According to HSE, Na2Os2O7 in Imma has a magnitude of the largest Os magnetic moment within atomic spheres of 0.77 μB. At the HSE level, MnMgSi₄O₁₀ in P4/ncc, tetragonal shows a magnitude of the largest Mn magnetic moment within atomic spheres of 4.22 μB.